Au-Rh-Cu compound AuRhCu<sub>2</sub> (P4/mmm, No. 123) by OFR2 => cell volume V (4 atoms) 53.48 Å³
Ra<sub>3</sub>Y(BO<sub>3</sub>)<sub>3</sub> (R-3, No. 148) by DFT-r2SCAN => unit cell volume (hexagonal axes) 1467 Å³, number of formula units Z 6
Cd4HgS5 (I-4m2) by DFT-PBEsol => unit cell volume 496.6 Å³, number of formula units Z 2
Pb<sub>3</sub>CdS<sub>4</sub> (lead cadmium sulfide) (Pmmm, No. 47) by DFT-r2SCAN => unit cell volume (Z = 1) 200.6 Å³
Sc-V-Al compound ScV<sub>2</sub>Al<sub>4</sub> (I4/mmm, No. 139) by DFT-PBEsol => conventional cell volume (Z = 2) 219.3 Å³
Zn4Ta3NF20 (C2/m) by DFT-r2SCAN => cell volume V (56 atoms) 871.9 Å³, volume per atom 15.57 Å³
Sn<sub>5</sub>SiGe<sub>6</sub> (P31m, No. 157) by DFT (LDA) => unit-cell volume (12 atoms) 321.0 Å³
Zr-Ni-Sn compound Zr<sub>5</sub>NiSn<sub>3</sub> (P6<sub>3</sub>/mcm, No. 193) by DFT-r2SCAN => unit cell volume 378.5 Å³, number of atoms in the cell 18